Simulation summary

EuO₆SnTe (P312); r²SCAN; S$_{vib}$(50 K): 17.1 J/(mol K); S$_{vib}$(100 K): 54.0 J/(mol K); S$_{vib}$(200 K): 127.8 J/(mol K); S$_{vib}$(298 K): 190.8 J/(mol K); S$_{vib}$(600 K): 326.7 J/(mol K); S$_{vib}$(1000 K): 436.5 J/(mol K)
MgZn$_{14}$Ga (Amm2); r²SCAN; energy above the hull (EAH): 50 meV atom⁻¹; crystal binding energy relative to isolated atoms: 1.56 eV/atom; total density of states (TDOS) at E$_F$: 0.23 per eV per atom; unrenormalized Sommerfeld coefficient γ$_0$: 8.6 mJ/(mol K²); theoretical density: 7.03 g/cm³
BiIn$_2$Te$_4$ (P4/nnc); r2SCAN+rVV10; C$_v$(50 K): 98.0 J/(mol K); C$_v$(100 K): 144.9 J/(mol K); C$_v$(200 K): 165.9 J/(mol K); C$_v$(298 K): 170.8 J/(mol K); C$_v$(600 K): 173.6 J/(mol K); C$_v$(1000 K): 174.3 J/(mol K)
MnFePt$_2$ (P4/mmm); r²SCAN; energy above the hull (EAH): 15 meV atom⁻¹; crystal binding energy relative to isolated atoms: 5.35 eV/atom; total density of states (TDOS) at E$_F$: 0.37 per eV per atom; unrenormalized Sommerfeld coefficient γ$_0$: 3.44 mJ/(mol K²); theoretical density: 14.56 g/cm³; formation energy per atom including spin-orbit coupling: -0.517 eV/atom
La$_2$Ni$_2$GeP (P$\bar{6}$m2); PBEsol+DMFT; Sommerfeld parameter γ: 9.558 mJ/(mol K²)
Ti$_5$S$_4$ (I4/m); PBEsol+DMFT; Sommerfeld parameter γ: 20.727 mJ/(mol K²)
PbTi$_2$O$_6$ (C2/m); harmonic phonons in HSE06 (as a correction to r2SCAN's); lattice vibrational entropy at 298 K from HSE06 harmonic phonons: 168.3 J/(mol K); C$_V$ (298 K, harmonic, HSE06): 169.2 J/(mol K); HSE06 ratio of the top to the bottom of the first phonon gap (1 if gapless): 1; HSE06 hybrid-functional frequency of the top Gamma-point mode excluding the LO shift: 751 cm⁻¹; largest imaginary phonon frequency (HSE06, given as negative, 0 if none): 0 cm⁻¹; lowest HSE06 optical phonon frequency at Γ (negative if imaginary): 102 cm⁻¹
(11$\bar{2}$0)-oriented Cr$_4$AuGaC$_2$ surface (P$\bar{6}$m2), 4.3 Å film; PBEsol+DMFT; Sommerfeld parameter γ: 73.112 mJ/(mol K²)
Sc$_3$IrCu (Cmcm); r²SCAN; energy above the hull (EAH): 57 meV atom⁻¹; crystal binding energy relative to isolated atoms: 5.20 eV/atom; total density of states (TDOS) at E$_F$: 0.66 per eV per atom; unrenormalized Sommerfeld coefficient γ$_0$: 7.80 mJ/(mol K²); theoretical density: 6.94 g/cm³; formation energy per atom including spin-orbit coupling: -0.577 eV/atom
Mg$_3$PdAg$_2$ (P4/mmm); r²SCAN; energy above the hull (EAH): 0.0 meV atom⁻¹; crystal binding energy relative to isolated atoms: 2.88 eV/atom; total density of states (TDOS) at E$_F$: 0.30 per eV per atom; unrenormalized Sommerfeld coefficient γ$_0$: 4.20 mJ/(mol K²); theoretical density: 6.33 g/cm³
LaYP$_2$ (P4/mmm); r²SCAN; mean coefficient of linear thermal expansion at room temperature: 9.243 ×10⁻⁶ K⁻¹; Grüneisen constant γ at room temperature: 1.486; C$_p$(300 K): 94.48 J/(mol K); S(298.15 K): 125.72 J/(mol K)
CaPdN (P4/mmm); PBEsol+DMFT; Sommerfeld parameter γ: 4.086 mJ/(mol K²)
Cr2C (I4/mcm); PBEsol+DMFT; Sommerfeld parameter γ: 7.656 mJ/(mol K²)
Mg8RuPd2 (Immm); r²SCAN; energy above the hull (EAH): 53 meV atom⁻¹; crystal binding energy relative to isolated atoms: 2.85 eV/atom; total density of states (TDOS) at E$_F$: 0.41 per eV per atom; unrenormalized Sommerfeld coefficient γ$_0$: 10.8 mJ/(mol K²); theoretical density: 4.24 g/cm³
ordered Ta$_{0.6}$Nb$_{0.4}$ (I4/mmm); r²SCAN; energy above the hull (EAH): 9 meV atom⁻¹; crystal binding energy relative to isolated atoms: 7.34 eV/atom; total density of states (TDOS) at E$_F$: 1.33 per eV per atom; unrenormalized Sommerfeld coefficient γ$_0$: 3.14 mJ/(mol K²); theoretical density: 13.43 g/cm³; formation energy per atom including spin-orbit coupling: -0.001 eV/atom
BaCa$_2$LaRh (P4/mmm); r²SCAN; energy above the hull (EAH): 31 meV atom⁻¹; crystal binding energy relative to isolated atoms: 3.41 eV/atom; total density of states (TDOS) at E$_F$: 0.85 per eV per atom; unrenormalized Sommerfeld coefficient γ$_0$: 10.00 mJ/(mol K²); theoretical density: 4.02 g/cm³